First-principles data

r2SCAN+rVV10 gives orthorhombic La$_4$Se$_3$S (Cmmm, No. 65) a volume of 27.4 Å³/atom.
GGA-PBEsol gives cubic LiZrRuSb (F$\bar{4}$3m, No. 216) a volume of 16.2 Å³/atom.
r2SCAN+rVV10 gives triclinic C$_7$H$_5$Cl$_2$NO (P$\bar{1}$, No. 2) a volume of 11.4 Å³/atom.
r²SCAN gives tetragonal MoPd$_{12}$Au$_3$ (P4/mmm, No. 123) a volume of 15.4 Å³/atom.
HSE gives cubic Ti$_7$GaN$_2$ (Fm$\bar{3}$m, No. 225) a volume of 13.9 Å³/atom.
r2SCAN+U predicts that triclinic TlNiF$_6$ (P$\bar{1}$, No. 2) has a volume of 12.8 Å³/atom.
r²SCAN predicts that a substitutionally disordered alloy of Lu$_x$Bi$_{1-x}$VO$_4$ (x = 0.75) (I4$_1$/amd, No. 141) has a volume of 13.1 Å³/atom.
HSE predicts that HgAl4Sb4S (R3m) has a volume of 28.7 Å³/atom.